First-principles data

We ran r²SCAN on Mo2As3 (space group C2/m, no. 12) and found that its colour CIELAB (L*) is 73, its colour CIELAB (a*) is 0.00, its colour CIELAB (b*) is -2 and its colour CIELAB (C*) is 2.
We ran r²SCAN on Ba2ZnSn (space group P21/m, no. 11) and found that its states at Fermi level with spin-orbit coupling is 0.16 per eV per atom.
When BaFe2(PO4)2 (space group P1, no. 1) is calculated with r2SCAN+U and HSE06, the largest shear thickness coupling k2 is 2.9 %, the largest clamped film e31f is 0.43 C/m² and the largest harvesting figure is 2.0 GPa.
We ran r²SCAN on Lu2Pt (space group Pnma, no. 62) and found that its states at Fermi level with spin-orbit coupling is 0.82 per eV per atom and its cohesive energy with spin-orbit coupling is 5.55 eV/atom.
When SrZnAsO (space group P-3m1, no. 164) (at a temperature of 300 K) is calculated with r²SCAN, the frequency below which heat is carried (50%) is 50 cm-1 and the frequency below which heat is carried (90%) is 134 cm-1.
We ran r²SCAN on TiSe5 (space group Cmcm, no. 63) and found that its density is 4.79 g/cm³, its energy above competing phases is 6 meV/atom, its cohesive energy is 3.53 eV/atom and its states at Fermi level is 0.01 per eV per atom.
When Cu2ZnSiTeS3 (space group Cm) is calculated with Boltzmann equation in r2SCAN, the share of the lattice thermal conductivity that is tunnelling between modes at 300 K by the Boltzmann equation in r2SCAN is 1.70 %, the ratio of the best direction's lattice thermal conductivity to the worst's at 300 K by the Boltzmann equation in r2SCAN is 1.27, the lattice thermal conductivity in its worst direction at 300 K by the Boltzmann equation in r2SCAN is 5.11 W/(m K), the mean width of the phonons, as a share of their frequency, at 300 K by the Boltzmann equation in r2SCAN is 2.92 % and the mean lattice thermal conductivity in r2SCAN at 300 K is 5.65 W/(m K).
When Ag3HfF8 (space group Pm-3m) is calculated with HSE, the sizes of the largest moments within atomic spheres (Ag) is 0.26 μB.
We ran r2SCAN+rVV10 on ordered Sn2Se0.5S2.5 (space group C2/m, no. 12) (at a temperature of 300 K) and found that its frequency below which heat is carried (50%) is 38 cm-1 and its frequency below which heat is carried (90%) is 109 cm-1.
We ran HSE on BaYb2Se4 (space group Pnma) and found that its theoretical band gap is 1.21 eV.
When dolomite-type barium titanium borate is calculated with HSE, the theoretical band gap is 4.34 eV.
We ran r²SCAN on a neutral Vac(Al) center in YCu4Al8 (space group I4/mmm, no. 139) (Wyckoff position 8j (0.28, 0.5, 0), Al-rich limit) and found that its defect formation energy is 0.61 eV.
We ran r2SCAN+SOC on BaCuAs (space group P63/mmc, no. 194) (remark: The undoped crystal's own electrons and holes change the coefficient by 10 μV/K or more up to 10²⁰ per cm³ at 300 K, up to 10²⁰ at 600 K and up to 10²⁰ at 900 K, and the second set's often at heavier doping and lower temperature too. Those values, of which some even have their sign reversed, hang on the overlap, and on giving electrons and holes the same relaxation time. r2SCAN can close a real gap. HSE06 gives these bands a gap of 0.10 eV) and found that its undoped Seebeck coefficient (a, 300 K) is 8 μV/K, its undoped Seebeck coefficient (a, 600 K) is 19 μV/K, its undoped Seebeck coefficient (a, 900 K) is 25 μV/K, its undoped Seebeck coefficient (c, 300 K) is -57 μV/K, its undoped Seebeck coefficient (c, 600 K) is -86 μV/K and its undoped Seebeck coefficient (c, 900 K) is -102 μV/K.
We ran r²SCAN on Ti2SbN (space group P63/mmc, no. 194) and found that its electrons per atom (filled shells, Ti 3d) is 2.8, its band centre from the Fermi level (filled shells, Ti 3d) is -2.51 eV, its electrons per atom (filled shells, Sb 5s) is 1.6, its band centre from the Fermi level (filled shells, Sb 5s) is -10.14 eV, its electrons per atom (filled shells, Sb 5p) is 3.6 and its band centre from the Fermi level (filled shells, Sb 5p) is -3.79 eV.
When Cr5Al (space group Cmmm, no. 65) is calculated with SevenNet-l3i5 (machine-learned potential), the energy of formation is -0.01 eV/atom.
We ran MACE-MPA-0 (machine-learned potential) on Sc4O (space group Cmce, no. 64) and found that its volume is 19.4 Å³/atom.